compound; space group; experiment; functional; remark; result
Li4CeCu3F12; Im-3; -; r2SCAN+U; -; "E_above_hull 27 meV atom⁻¹; DOS at the Fermi level 0.76 per eV per atom; γ_bare 36.0 mJ/(mol K²); density ρ 4.78 g/cm^3"
Cr4CuTlSe8; #216; -; r²SCAN; -; "E_above_hull 17 meV atom⁻¹; cohesive energy Ec 3.57 eV atom⁻¹; DOS at the Fermi level 0.07 per eV per atom; γ_bare 2.1 mJ/(mol K²); density ρ 6.03 g/cm^3; formation energy E_f calculated with spin–orbit coupling (SOC) -0.700 eV atom⁻¹"
AlCu2Ca; #194; -; r²SCAN; -; "E_above_hull 0.0 meV atom⁻¹; cohesive energy Ec 3.65 eV atom⁻¹; DOS at the Fermi level 0.39 per eV per atom; γ_bare 3.64 mJ/(mol K²); density ρ 4.20 g/cm^3"
Al2NiSc; #63; -; GGA-PBEsol; -; "lowest q = 0 optical phonon frequency ν_opt (minus sign if imaginary) 162.0 cm-1; direction-averaged CLTE at 300 K 10.28 ppm/°C; overall Grueneisen parameter (T = 300 K) 1.444; constant-pressure heat capacity (Cp) at 300 K 91.60 J/(mol K); entropy at 298.15 K 100.64 J/(mol K)"
ScGe2NbO6; #38; -; PET-OMAD-S (machine-learned potential); -; "lowest q = 0 optical phonon frequency ν_opt (minus sign if imaginary) 92.44 cm-1; direction-averaged CLTE at 300 K 3.630 ppm/°C; overall Grueneisen parameter (T = 300 K) 0.378; constant-pressure heat capacity (Cp) at 300 K 199.5 J/(mol K); entropy at 298.15 K 223.9 J/(mol K)"
Ga2Ni2Y3; #57; -; r²SCAN; -; "E_above_hull 20 meV atom⁻¹; cohesive energy Ec 4.50 eV atom⁻¹; DOS at the Fermi level 0.76 per eV per atom; γ_bare 12.53 mJ/(mol K²); density ρ 6.25 g/cm^3"
amorphous As–Se (48 at.% As and 52 at.% Se); -; -; r2SCAN+rVV10; a learned potential made the glass; "phonon contribution to the entropy at 300 K 4.98 k_B per atom; vibrational zero-point energy 26.4 meV atom⁻¹"
FeTiAs; #189; -; r²SCAN; -; "S_vib(50 K) 4.5 J/(mol K); S_vib(100 K) 21.0 J/(mol K); S_vib(200 K) 56.1 J/(mol K); S_vib(298 K) 81.9 J/(mol K); S_vib(600 K) 131.7 J/(mol K); S_vib(1000 K) 169.5 J/(mol K)"
Al2Ag2CuCa; #65; -; r²SCAN; -; "E_above_hull 39 meV atom⁻¹; cohesive energy Ec 3.42 eV atom⁻¹; DOS at the Fermi level 0.32 per eV per atom; γ_bare 4.50 mJ/(mol K²); density ρ 5.61 g/cm^3"
VRe; Pm-3m; -; PBEsol+DMFT; -; electronic specific heat coefficient Cel/T 2.816 mJ/(mol K²)
Co2MoNb2Ta; #42; -; r²SCAN; -; "E_above_hull 82 meV atom⁻¹; cohesive energy Ec 6.06 eV atom⁻¹; DOS at the Fermi level 0.83 per eV per atom; γ_bare 11.76 mJ/(mol K²); density ρ 10.74 g/cm^3; formation energy E_f calculated with spin–orbit coupling (SOC) -0.078 eV atom⁻¹"
Zn2Ca; #194; Zn2Ca (Imma): standard entropy 101.7 J/(mol K) (298 K); r²SCAN; -; "S_vib(50 K) 12.9 J/(mol K); S_vib(100 K) 42.6 J/(mol K); S_vib(200 K) 86.7 J/(mol K); S_vib(298 K) 115.2 J/(mol K); S_vib(600 K) 166.5 J/(mol K); S_vib(1000 K) 204.3 J/(mol K)"
AuMgBa; #189; -; r²SCAN; -; "E_above_hull 21 meV atom⁻¹; cohesive energy Ec 2.95 eV atom⁻¹; DOS at the Fermi level 0.78 per eV per atom; γ_bare 5.55 mJ/(mol K²); density ρ 6.71 g/cm^3; formation energy E_f calculated with spin–orbit coupling (SOC) -0.567 eV atom⁻¹"
SrMoF7; P21; -; r2SCAN+U; -; "S_vib(50 K) 24.3 J/(mol K); S_vib(100 K) 71.1 J/(mol K); S_vib(200 K) 157.5 J/(mol K); S_vib(298 K) 225.9 J/(mol K); S_vib(600 K) 367.2 J/(mol K); S_vib(1000 K) 477.9 J/(mol K)"
Ni2Hf3Ge3; #63; -; r²SCAN; -; "E_above_hull 36 meV atom⁻¹; cohesive energy Ec 5.74 eV atom⁻¹; DOS at the Fermi level 0.44 per eV per atom; γ_bare 8.24 mJ/(mol K²); density ρ 11.38 g/cm^3; formation energy E_f calculated with spin–orbit coupling (SOC) -0.738 eV atom⁻¹"
Rh3Cu2; R-3m; -; PBEsol+DMFT; -; electronic specific heat coefficient Cel/T 15.950 mJ/(mol K²)
PdV2Se4S2; C2/m; -; r2SCAN+rVV10; -; "E_above_hull 87 meV atom⁻¹; cohesive energy Ec 4.15 eV atom⁻¹; DOS at the Fermi level 0.24 per eV per atom; γ_bare 5.04 mJ/(mol K²); density ρ 5.63 g/cm^3"
YLiSeS; #160; -; r²SCAN; -; "S_vib(50 K) 11.2 J/(mol K); S_vib(100 K) 41.2 J/(mol K); S_vib(200 K) 94.0 J/(mol K); S_vib(298 K) 130.0 J/(mol K); S_vib(600 K) 197.6 J/(mol K); S_vib(1000 K) 248.0 J/(mol K)"
Ti4AlBi2; I4/mcm; -; r²SCAN; -; "E_above_hull 0.0 meV atom⁻¹; cohesive energy Ec 4.17 eV atom⁻¹; DOS at the Fermi level 0.52 per eV per atom; γ_bare 8.54 mJ/(mol K²); density ρ 7.40 g/cm^3; formation energy E_f calculated with spin–orbit coupling (SOC) -0.304 eV atom⁻¹"
iridium (Ir); -; linear thermal expansion coefficient 6.5 10⁻⁶/K (273 to 373 K), Grüneisen parameter 1.97, heat capacity 25.8 J/(mol K) (273 to 373 K), standard entropy 8.48 cal/(mol K) (fcc, 298 K); r²SCAN; -; "direction-averaged CLTE at 300 K 6.441 ppm/°C; overall Grueneisen parameter (T = 300 K) 2.570; constant-pressure heat capacity (Cp) at 300 K 24.92 J/(mol K); entropy at 298.15 K 35.68 J/(mol K)"
Zn5AuNi6; #10; -; r²SCAN; -; "E_above_hull 24 meV atom⁻¹; cohesive energy Ec 3.41 eV atom⁻¹; DOS at the Fermi level 0.34 per eV per atom; γ_bare 9.5 mJ/(mol K²); density ρ 10.1 g/cm^3; formation energy E_f calculated with spin–orbit coupling (SOC) -0.196 eV atom⁻¹"
D03 W3Ta; -; -; r²SCAN; -; "heat capacity per unit mass at 300 K 0.132 J g⁻¹ K⁻¹; electronic heat capacity 1.2 J/(mol K)"
Al19Co6; #12; -; PBEsol+DMFT at 600 K with a fixed double counting; -; "magnetic-ion contribution to the states at the poorer edge of the DMFT gap (0 if there is no gap or a wide band sets it) 0.00 %; electronic heat capacity coefficient by DMFT 20 mJ/(mol K²)"
TaV2Mo2; R-3m; -; r²SCAN; -; "E_above_hull 46 meV atom⁻¹; cohesive energy Ec 5.83 eV atom⁻¹; DOS at the Fermi level 0.80 per eV per atom; γ_bare 9.35 mJ/(mol K²); density ρ 10.42 g/cm^3; formation energy E_f calculated with spin–orbit coupling (SOC) -0.119 eV atom⁻¹"